Simulation summary

DFT-r2SCAN run on rhombohedral Bi2 Ca1 O6 Pt1 [#146] finished: strongest infrared line = 499 cm-1, strongest infrared line's intensity = 1346 km/mol, total infrared intensity = 8112 km/mol, highest polar longitudinal frequency = 666 cm-1
DFT-r2SCAN run on ThPtSn [F-43m] finished: strongest infrared line = 108 cm-1, strongest infrared line's intensity = 123 km/mol, total infrared intensity = 146 km/mol, highest polar longitudinal frequency = 143 cm-1